We ran r2SCAN+U (on a learned potential's structures, which DFT didn't relax again where its forces were small, with any size correction from that potential's own relaxations) on CoO2H in R-3m, No. 166 (ion: Cu, by: interstitial, directions: 1) and found that its diffusion barrier for interstitial Cu is 0.23 eV.

When Sr4MgRe2O12 in R-3 (ion: Cu, by: interstitial, directions: 1) is calculated with r2SCAN (on a learned potential's structures, which DFT didn't relax again where its forces were small, with any size correction from that potential's own relaxations), the diffusion barrier for interstitial Cu is 3.41 eV.

When Ra2YTaO6 in Fm-3m, No. 225 (ion: Cu, by: interstitial, directions: 1) is calculated with r2SCAN (on a learned potential's structures, which DFT didn't relax again where its forces were small, with any size correction from that potential's own relaxations), the diffusion barrier for interstitial Cu is 1.09 eV.